Calculated properties

Q: What does GGA-PBE give for Cd4SrBaAs4 (P-3m1, No. 164)?
A: The cell volume V is 274.1 Å³ and the number of atoms in the cell is 10.

Q: What does r²SCAN give for Sc3B (R-3m, No. 166)?
A: The volume of the conventional unit cell (hexagonal axes, Z = 3) is 251.3 Å³.

Task: estimate the r²SCAN result for Tl3SO4F (P-43m, No. 215).
Answer: unit cell volume (Z = 1) 174.0 Å³ and volume per atom 19.33 Å³

Task: estimate the r²SCAN result for PbNaRb2F6 (Fm-3m, No. 225).
Answer: unit cell volume 710.0 Å³ and number of formula units Z 4

Task: estimate the optB88-vdW result for La2AuSi (Pmmm).
Answer: unit cell volume (4 atoms) 104.2 Å³ and volume per atom 26.05 Å³

Q: What does GGA-PBEsol give for Nb4N2PAs (P-6m2, No. 187)?
A: The unit cell volume (8 atoms) is 107.8 Å³ and the volume per atom is 13.48 Å³.

Q: What does GGA-PBEsol give for SrLiP (Pnma, No. 62)?
A: The unit cell volume (Z = 4) is 251.5 Å³.

Q: What does GGA-PBEsol give for InYN2 (P3m1, No. 156)?
A: The unit cell volume is 160.9 Å³ and the number of formula units Z is 3.

Q: What does r²SCAN give for ScCeO3Cl (C2/m, No. 12)?
A: The unit cell volume is 396.2 Å³ and the number of atoms in the cell is 24.

Q: What does r²SCAN give for SrCuZn3 (Cmcm)?
A: The unit cell volume is 388.2 Å³ and the number of formula units Z is 4.

Task: estimate the rev-vdW-DF2 result for Sc2GeTe4 (R3m, No. 160).
Answer: conventional cell volume (hexagonal axes, Z = 3) 606.4 Å³

Task: estimate the SCAN+rVV10 result for ZrPtSSe3 (P3m1).
Answer: cell volume V 137.5 Å³ and number of formula units Z 1

Q: What does SCAN+rVV10 give for Au4RhSc5 (P4/mmm, No. 123)?
A: The unit cell volume (Z = 1) is 182.9 Å³.

Task: estimate the r²SCAN result for ZnPdMg2Ge2 (P-4m2, No. 115).
Answer: unit cell volume (Z = 1) 105.0 Å³

Task: estimate the GGA-PBEsol result for HgRbBr3 (Pm-3m, No. 221).
Answer: unit-cell volume 167.9 Å³, number of atoms in the cell 5 and volume per atom 33.59 Å³

Task: estimate the r²SCAN result for CsV2F6 (Imma).
Answer: volume of the conventional unit cell 574.6 Å³, number of formula units Z 4 and volume per atom 15.96 Å³